Compound & Space group & Case & Theory & Linear specific heat coefficient γ [mJ/(mol K²)] \\
\hline
monoclinic PtV$_{3}$N (100) & C2/m & 4.4 Å slab & PBEsol+DMFT & 15.155 \\
tetragonal Al$_{3}$CuRu$_{2}$ (110) & P4/mmm & 8.6 Å slab & PBEsol+DMFT & 6.630 \\
orthorhombic Cu$_{3}$NiCo$_{3}$ (010) & Imm2 & 3.5 Å slab & PBEsol+DMFT & 222.67 \\
tetragonal Co$_{4}$Y$_{2}$Si$_{3}$P & P4mm & +2% axial strain along [110] at fixed cross-section & PBEsol+DMFT & 29.17 \\
monoclinic V$_{2}$ZrHfSe$_{8}$ & C2/m & 2D form, layer number N = 1 & PBEsol+DMFT & 55.37 \\
orthorhombic Ti$_{2}$TaHfN$_{4}$ & Pmmm & - & PBEsol+DMFT & 8.728 \\
monoclinic CuFeHf$_{4}$P$_{2}$ & Pm & +3% strain applied along the [001] axis & PBEsol+DMFT & 13.704 \\
Co5Ni & Cmmm & - & PBEsol+DMFT & 104.46 \\
hexagonal GaNi$_{2}$La & P6$_{3}$/mmc & - & PBEsol+DMFT & 9.052 \\
rhombohedral CuCo$_{4}$Ru$_{2}$ & R3m & - & PBEsol+DMFT & 56.259 \\
tetragonal Pd$_{4}$TaW & P4/mmm & - & PBEsol+DMFT & 10.506 \\
tetragonal GaNiTi$_{2}$ & P4/mmm & - & PBEsol+DMFT & 10.372 \\
ReNiSn & P-43m & at 5 GPa & PBEsol+DMFT & 9.123 \\
Pt2PdAl & Fmmm & - & PBEsol+DMFT & 5.108 \\
Co6Ga5Ge & Cmmm & (010) surface, 18.1 Å film & PBEsol+DMFT & 32.29 \\
TaNbInB & P-3m1 & - & PBEsol+DMFT & 2.408 \\
rhombohedral CuAgBr$_{6}$ & R$\bar{3}$ & - & PBEsol+DMFT & 5.224 \\
hexagonal Mo$_{4}$B$_{2}$SnGe & P$\bar{6}$m2 & - & PBEsol+DMFT & 9.440 \\
orthorhombic FeCr$_{2}$ & Fmmm & - & PBEsol+DMFT & 52.05 \\
hexagonal NbS & P6$_{3}$/mmc & initial structure: wurtzite & PBEsol+DMFT & 5.522 \\
trigonal SnTiS$_{2}$Te$_{2}$ & P3m1 & in the unit cell of ZrSnS$_{2}$Te$_{2}$ & PBEsol+DMFT & 3.324 \\
tetragonal Cr$_{2}$C & I4/mcm & - & PBEsol+DMFT & 7.527 \\
tetragonal Co$_{4}$Ag & I4/m & - & PBEsol+DMFT & 109.80 \\
TaNb2VN4 & P-6m2 & (11-20) surface, 7.2 Å film & PBEsol+DMFT & 16.344 \\